[r2SCAN+rVV10] Er4OsBr4 [C2/c, no. 15]: electron mass (at 5° from the normal to the ab plane) = 2.1 m_e, electron mass (along b) = 3.2 m_e, electron mass (at 5° from a) = 3.6 m_e
[r2SCAN] AlN (10-10) covered by Be4B: interface energy = 2.29 J/m²
[r2SCAN with HSE06 band edges] Ag4SiO4 [P42/n, no. 86], N_O center (remark: further charges may be stable): zero phonon line (hole capture at charge -1) = 1.29 eV, relaxation energy (hole capture at charge -1) = 0.31 eV, mean phonon energy (hole capture at charge -1) = 50 meV, classical barrier to nonradiative capture (hole capture at charge -1) = 0.77 eV, emission peak if radiative (hole capture at charge -1) = 0.98 eV, emission width at 300 K (hole capture at charge -1) = 0.34 eV
[r2SCAN+rVV10] K2TlPaS4 [P2/m, no. 10]: electrons per atom (filled shells, Pa 5f) = 1.7, band centre from the valence band top (filled shells, Pa 5f) = -1.61 eV, electrons per atom (filled shells, S 3p) = 4.6, band centre from the valence band top (filled shells, S 3p) = -2.17 eV
[r2SCAN with spin–orbit coupling] nordenskiöldine (CaSn(BO3)2), p-type carriers: Seebeck coefficient at 300 K (doping 1e+18 per cm³) = 766 μV/K, Seebeck coefficient at 300 K (doping 1e+19 per cm³) = 568 μV/K, Seebeck coefficient at 300 K (doping 1e+20 per cm³) = 371 μV/K, Seebeck coefficient at 300 K (doping 1e+21 per cm³) = 180 μV/K
[r2SCAN] ScNbO3 [P-1, no. 2]: calculated band gap = 1.33 eV
[r2SCAN] IrPd3Ge4 [Pm, no. 6]: bulk modulus = 151 GPa
[r2SCAN and r2SCAN+rVV10] Ag3NbSe2S2 [Cmm2, no. 35]: largest Pockels coefficient = 0.76 pm/V, largest n3r = 8.85 pm/V, largest n3r over the permittivity along the field = 1.61 pm/V
[optB86b-vdW] ordered SnPbS0.5SeTe0.5 [Pmm2, no. 25]: energy of formation = -0.48 eV/atom
[MACE-MPA-0 (machine-learned potential)] Co4Pd [Immm, no. 71]: energy of formation = 0.05 eV/atom
[r2SCAN+U] LiNi3AlO5 [Cm, no. 8]: net moment = 0.00 μB/atom
[r2SCAN+rVV10] Li2NpSnCl8 [P-1, no. 2]: sizes of spin moments (with spin-orbit coupling, Np) = 2.71 μB, net spin moment (with spin-orbit coupling) = 2.87 μB per formula unit